La4Cu2Sn5 (space group C2/m) by r2SCAN → cell volume (Z = 2) 593.3 Å³, volume per atom 26.97 Å³
trigonal SnSbTe (space group P3m1, #156) by r2SCAN+rVV10 → conventional cell volume (6 atoms) 190.9 Å³
MgZrAuAg (space group F-43m) by r2SCAN → unit cell volume 300.1 Å³, number of atoms in the cell 16
wulfenite (PbMoO4) by PET-OMat-S (machine-learned potential) → unit-cell volume (Z = 4) 372.3 Å³
InGa3As4 (space group P3m1) by GFN1-xTB (tight binding) → unit cell volume 194.6 Å³, number of atoms in the cell 8
1T-HfS2 by SevenNet-0+D3(BJ) (machine-learned potential) → conventional cell volume 64.30 Å³, number of formula units Z 1
orthorhombic BaLaCuSe3 (space group Cmcm, #63) by PET-MAD-S 1.6 (machine-learned potential) → unit cell volume 671.5 Å³, number of atoms in the cell 24
monoclinic K2Bi2SnS6 (space group C2/m, #12) by r2SCAN+rVV10 → unit cell volume (Z = 2) 610.1 Å³
monoclinic Na2Li2MnO4 (space group C2/m, #12) by r2SCAN+U → volume of the conventional unit cell 188.5 Å³, number of formula units Z 2
Ge3STe2 (space group P-3m1) by PBE → unit cell volume (6 atoms) 147.8 Å³
rhombohedral CaGa2I6 (space group R3, #146) by r2SCAN+rVV10 → unit cell volume (hexagonal axes, Z = 3) 1072 Å³
rhombohedral InGaO2 (space group R-3m, #166) by HISS → cell volume V (hexagonal axes) 148.1 Å³, number of formula units Z 3, volume per atom 12.35 Å³
TiSn2Se6 (space group C2/m) by LDA → cell volume (Z = 2) 419.9 Å³
cubic GeTe by PBEsol → unit-cell volume (8 atoms) 205.9 Å³
trigonal TiVInC (space group P-3m1, #164) by r2SCAN+D3(BJ) → conventional cell volume (8 atoms) 111.0 Å³
tetragonal Pr2MgGe2 (space group P4/mbm, #127) by r2SCAN → conventional cell volume (Z = 2) 250.5 Å³, volume per atom 25.05 Å³
monoclinic Fe2V4O13 (space group C2/m, #12) by r2SCAN+U → volume of the conventional unit cell 812.4 Å³, number of atoms in the cell 38, volume per atom 21.38 Å³
δ-VN by r2SCAN → unit cell volume 69.21 Å³, number of formula units Z 4, volume per atom 8.652 Å³
tetragonal Sc2AlN3 (space group I4/mmm, #139) by HSE06 → cell volume 125.7 Å³, number of formula units Z 2
triclinic CeZr11O24 (space group P1, #1) by r2SCAN → volume of the unit cell (Z = 1) 433.4 Å³, volume per atom 12.04 Å³
rhombohedral Ti7SiO16 (space group R32, #155) by r2SCANh → unit cell volume (hexagonal axes, Z = 3) 682.6 Å³
tetragonal Cu2CrSe4 (space group P-42m, #111) by r2SCAN+rVV10 → unit-cell volume 156.2 Å³, number of atoms in the cell 7
monoclinic MgAs2O6 (space group C2/m, #12) by PBEsol → volume of the unit cell 224.0 Å³, number of formula units Z 2
orthorhombic SiS2 (space group Pnnm, #58) by r2SCAN → unit-cell volume (Z = 2) 102.8 Å³, volume per atom 17.13 Å³
BaCa2P2 (space group P-3m1) by r2SCAN → cell volume (Z = 1) 154.3 Å³
hexagonal GdPt2In (space group P6_3/mmc, #194) by r2SCAN → unit-cell volume (Z = 2) 163.9 Å³
orthorhombic ZrTiO4 (space group Pnc2, #30) by PET-OMat-S (machine-learned potential) → conventional cell volume 139.9 Å³, number of atoms in the cell 12, volume per atom 11.66 Å³
MgYCuP2 (space group P3m1) by r2SCAN → cell volume 94.56 Å³, number of atoms in the cell 5
cubic YPb3 (space group Pm-3m, #221) by PBE → cell volume (Z = 1) 117.5 Å³
cubic TiMoMn2 (space group Fm-3m, #225) by revPBE → conventional cell volume 212.9 Å³, number of formula units Z 4
Ca3Y3Pt4 (space group Amm2) by r2SCAN → cell volume V 480.0 Å³, number of formula units Z 2, volume per atom 24.00 Å³
orthorhombic LuPd (space group Pnma, #62) by r2SCAN → unit cell volume 166.0 Å³, number of formula units Z 4